First-principles data

Task: estimate the r2SCAN+U result for CrVAsO6 (space group P42nm, No. 102).
Answer: mean electron mass 3.80 m_e

Q: What does r2SCAN+rVV10 give for ScPSe2S2 (space group P-1)?
A: The mean electron mass is 0.98 m_e.

Q: What does HSEsol give for InGaS2 (indium gallium sulfide) (space group P3m1, No. 156)?
A: The mean electron mass is 0.20 m_e.

Q: What does r²SCAN give for Zr(PO4)F (space group C2/c, No. 15)?
A: The mean electron mass is 2.10 m_e.

Task: estimate the r2SCAN+U result for CsMnF4 (cesium manganese fluoride) (space group P4/n, No. 85).
Answer: mean electron mass 3.90 m_e

Q: What does r²SCAN give for RbCdYCl6 (rubidium cadmium yttrium chloride) (space group P312, No. 149)?
A: The mean electron mass is 0.77 m_e.

Q: What does r²SCAN give for spinel ZnCo2S4?
A: The mean electron mass is 0.77 m_e.

Task: estimate the r²SCAN result for Mg3PN (space group Pnma).
Answer: mean electron mass 0.35 m_e

Task: estimate the r²SCAN result for Na4HoSc3Se8 (space group R-3m).
Answer: mean electron mass 0.81 m_e

Task: estimate the r2SCAN+rVV10 result for C15H10BrNO2 (space group Cc, No. 9).
Answer: mean electron mass 7.60 m_e

Q: What does r2SCAN+rVV10 give for Ba3TaP3O (space group Pnma, No. 62)?
A: The mean electron mass is 0.96 m_e.

Task: estimate the PBEsol result for Fr2GeCl4 (space group I4/mmm, No. 139).
Answer: mean electron mass 0.25 m_e

Task: estimate the r2SCAN+rVV10 result for Na2CaThSe4 (space group P2/m).
Answer: mean electron mass 0.81 m_e

Q: What does TASK give for NaLiV2S4 (space group P-3m1)?
A: The mean electron mass is 0.90 m_e.

Q: What does r²SCAN give for copper(II) oxide (space group I4/m, No. 87)?
A: The mean electron mass is 1.20 m_e.

Q: What does r2SCAN+rVV10 give for C14H17NO2 (space group P21, No. 4)?
A: The mean electron mass is 13.00 m_e.